## Cu8AlTa21Se43 (space group P3)
r2SCAN+D4 results
unit cell volume: 1718 Å³
number of formula units Z: 1

## Bi2NiO5 (space group #15)
r2SCAN+U+rVV10 results
cell volume V (64 atoms): 903.0 Å³
volume per atom: 14.11 Å³